Simulation summary

Formula, Symmetry, Method, Result, experiment
PuSr2NaO6, P21/c, DFT-r2SCAN, energy above hull 0.0 meV/atom; cohesive energy 5.29 eV/atom; density 6.09 g/cm³; formation energy with spin-orbit coupling -2.860 eV/atom, -
Ag2NiB2O6, C2/m, r2SCAN+U, energy above hull 143 meV/atom; density 5.55 g/cm³, -
HfNa6F12, P-1, DFT-r2SCAN, energy above hull 58 meV/atom; cohesive energy 4.16 eV/atom; density 3.43 g/cm³; formation energy with spin-orbit coupling -2.931 eV/atom, -
MgVO5P, P-1, r2SCAN+U, energy above hull 40 meV/atom; density 3.47 g/cm³, -
C16H20O3S, Cc, r2SCAN+rVV10, energy above hull 134 meV/atom; cohesive energy 4.76 eV/atom; density 1.34 g/cm³, -
Na2ZnNiF6, P21/c, r2SCAN+U, energy above hull 2 meV/atom; density 4.13 g/cm³, -
Cs2SnGeBr6, Fm-3m, r2SCAN+rVV10, energy above hull 20 meV/atom; cohesive energy 3.09 eV/atom; density 4.36 g/cm³; formation energy with spin-orbit coupling -1.288 eV/atom, -
Ti3ZrBa4O12, R-3m, DFT-r2SCAN, energy above hull 25 meV/atom; cohesive energy 6.53 eV/atom; density 5.74 g/cm³, -
Al2GaCu3Se6, C2, DFT-r2SCAN, energy above hull 1 meV/atom; cohesive energy 3.77 eV/atom; density 5.03 g/cm³, -
Mn6O7F5, Cm, r2SCAN+U, energy above hull 27 meV/atom; density 4.51 g/cm³, -
MoVSr2O6, Fmm2, r2SCAN+U, energy above hull 16 meV/atom; density 5.68 g/cm³, -
GaNaCs2P2, Ibam, r2SCAN+rVV10, energy above hull 0.0 meV/atom; cohesive energy 2.76 eV/atom; density 4.07 g/cm³, "GaNaCs2P2 (phase not stated): density = 4.01 g/cm³ (orthorhombic, X-ray density)"
PuScNa2Se4, P2/m, r2SCAN+rVV10, energy above hull 19 meV/atom; cohesive energy 4.41 eV/atom; density 5.50 g/cm³; formation energy with spin-orbit coupling -1.777 eV/atom, -
Ga2Ba2O5, Imma, DFT-r2SCAN, energy above hull 100 meV/atom; cohesive energy 5.13 eV/atom; density 6.31 g/cm³, -
RhLaSe3, Pnma, DFT-r2SCAN, energy above hull 4 meV/atom; cohesive energy 4.82 eV/atom; density 7.13 g/cm³, -
KCeCuTe3, Cmcm, r2SCAN+rVV10, energy above hull 18 meV/atom; cohesive energy 3.94 eV/atom; density 5.46 g/cm³; formation energy with spin-orbit coupling -1.123 eV/atom, -